Compound & Space group & Theory & Remark & Result \\
\hline
LiAlSi2O6·H2O & P1 & r2SCAN meta-GGA & signs depend on the cell's orientation & second-harmonic coefficient (d12) 0.03 pm/V; second-harmonic coefficient (d23) 0.02 pm/V; second-harmonic coefficient (d31) 0.01 pm/V; second-harmonic coefficient (d14) 0.01 pm/V \\
trigonal YMgCuP2 & P3m1 & r2SCAN meta-GGA & signs depend on the cell's orientation & second-harmonic coefficient (d33) -29.1 pm/V; second-harmonic coefficient (d22) 20.7 pm/V; second-harmonic coefficient (d31) -14.6 pm/V \\